orthorhombic K₂TlBi (Pbcm) by r²SCAN+rVV10 => ρλ along the worst axis 383 ×10⁻¹⁶ Ω m²
tetragonal SrMg₂AuSn (I4mm) by DFT (r2SCAN) => ρλ along the worst axis 21.2 ×10⁻¹⁶ Ω m²
tetragonal CaScGa₂ (P4/mmm) by DFT (r2SCAN) => ρλ along the worst axis 17.5 ×10⁻¹⁶ Ω m²
tetragonal Ti₃Co₂Au (P4/mmm) by DFT (r2SCAN) => ρλ along the worst axis 17.0 ×10⁻¹⁶ Ω m², spin polarisation of the current 36 %